DFT results

AgTe2 (C2/m) | r2SCAN+rVV10 | bulk modulus B 47 GPa
cubic Laves phase Cr2Zr | r2SCAN+D3 | bulk modulus B 73 GPa [measured: bulk modulus 162 GPa (C15)]